| crystal | space group | theory | result |
|---|---|---|---|
| monoclinic Co2P | Pm | r2SCAN | Co 3d electron count per atom (filled states) 7.9; barycentre of the filled part of the Co 3d band referenced to the Fermi energy -2.25 eV; P 3p electron count per atom (filled states) 3.7; barycentre of the filled part of the P 3p band referenced to the Fermi energy -5.76 eV |
| tetragonal Ag2HgSnTe4 | I-42m | r²SCAN+rVV10 | Ag 4d electron count per atom (filled states) 9.9; barycentre of the filled part of the Ag 4d band referenced to the Fermi energy -4.10 eV; Hg 5d electron count per atom (filled states) 10; barycentre of the filled part of the Hg 5d band referenced to the Fermi energy -7.18 eV; Sn 5s electron count per atom (filled states) 1.4; barycentre of the filled part of the Sn 5s band referenced to the Fermi energy -8.32 eV |
| orthorhombic La4Mg5Sn6 | Cmc21 | r2SCAN | La 5d electron count per atom (filled states) 2.1; barycentre of the filled part of the La 5d band referenced to the Fermi energy -2.08 eV; La 4f electron count per atom (filled states) 0.1; barycentre of the filled part of the La 4f band referenced to the Fermi energy -1.26 eV; Sn 5s electron count per atom (filled states) 1.5; barycentre of the filled part of the Sn 5s band referenced to the Fermi energy -7.41 eV |
| rhombohedral Ni2FeSbO6 | R3 | r²SCAN+U | Sb 5p electron count per atom (filled states) 1.0; antimony 5p band centre (filled states only, valence band top at zero) -5.24 eV; O 2p electron count per atom (filled states) 5.1; oxygen 2p band centre (filled states only, valence band top at zero) -3.10 eV |
| rhombohedral Ba8As3PBr4 | R-3m | r²SCAN+rVV10 | P 3p electron count per atom (filled states) 5.0; phosphorus 3p band centre (filled states only, valence band top at zero) -0.39 eV; Br 4p electron count per atom (filled states) 5.8; bromine 4p band centre (filled states only, valence band top at zero) -4.19 eV |
| orthorhombic La2YAl3 | Cmmm | r2SCAN | Al 3p electron count per atom (filled states) 2.0; barycentre of the filled part of the Al 3p band referenced to the Fermi energy -1.76 eV |
| tetragonal BaRhPdIn2 | P4/nmm | r2SCAN | Ba 5p electron count per atom (filled states) 5.9; barycentre of the filled part of the Ba 5p band referenced to the Fermi energy -13.56 eV; Rh 4d electron count per atom (filled states) 8.6; barycentre of the filled part of the Rh 4d band referenced to the Fermi energy -1.87 eV; Pd 4d electron count per atom (filled states) 9.4; barycentre of the filled part of the Pd 4d band referenced to the Fermi energy -2.90 eV |
| tetragonal Zr6AuAl | P4/mmm | r2SCAN | Zr 4d electron count per atom (filled states) 3.1; barycentre of the filled part of the Zr 4d band referenced to the Fermi energy -1.42 eV; Au 5d electron count per atom (filled states) 9.5; barycentre of the filled part of the Au 5d band referenced to the Fermi energy -4.89 eV; Al 3p electron count per atom (filled states) 2.5; barycentre of the filled part of the Al 3p band referenced to the Fermi energy -2.09 eV |